Computed values

Compound & Space group & Case & Method & Remark & Result \\
\hline
AlPSe3 & C2/m & - & DFT (r2SCAN) & - & r2SCAN gap without the coupling 0.90 eV \\
Au1 Nb1 Rh1 Ru1 & Pmmm, No. 47 & - & DFT (r2SCAN) & - & sizes of spin moments (with spin-orbit coupling, Ru) 0.16 μB; sizes of spin moments (with spin-orbit coupling, Rh) 0.13 μB; net spin moment (with spin-orbit coupling) 0.26 μB per formula unit \\
Ce7Ni3 & P63mc & - & DFT (r2SCAN) & - & largest spin moment within a sphere 0.90 μB; mean spin splitting in the top 1 eV of filled states 0.012 eV; mean spin splitting in the bottom 1 eV of empty states 0.005 eV; largest spin polarisation of a current 0.0 % \\
CaLa6Mg & C2/m & - & DFT (r2SCAN) & - & shear modulus 13.6 GPa; Young's modulus 33.6 GPa; Poisson ratio 0.23; density 5.11 g/cm³; hydrostatic bulk modulus 20.9 GPa; universal anisotropy index 1.4 \\
D022 zirconium trialuminide & - & - & PET-OMat-S (machine-learned potential) & - & lowest optical phonon at the zone centre (negative if imaginary) 123.9 cm⁻¹ \\
Cu1 Ge2 Ir1 La1 & I-4m2, No. 119 & - & DFT (r2SCAN) & - & states at the Fermi level 0.61 per eV per atom \\
F6 K4 Pb1 & R-3c, No. 167 & n-type conduction & r²SCAN + SOC & The electrons are so heavy that they may hop rather than move in bands, which the calculation assumes & Seebeck coefficient at 900 K (doping 1e+18 per cm³) -806 μV/K; Seebeck coefficient at 900 K (doping 1e+19 per cm³) -608 μV/K; Seebeck coefficient at 900 K (doping 1e+20 per cm³) -408 μV/K; Seebeck coefficient at 900 K (doping 1e+21 per cm³) -203 μV/K \\
Ga6 S15 Sr5 Zn1 & Ama2, No. 40 & - & DFT (r2SCAN) & - & electron effective mass 0.39 electron masses \\